Calculated properties

According to HSE06, AlIr2Sr2Si in P4mm (-4.5% biaxial strain in the (001) plane, other dimensions held) has a calculated bandgap energy of 0.00 eV.